HSE06 run on Ba4IrS6 (R-3c) finished: computed VBM–CBM gap = 0.0 eV
r²SCAN run on TiTa11WSi3B14 (Pmmn) finished: G = 223 GPa, Young's modulus E = 531 GPa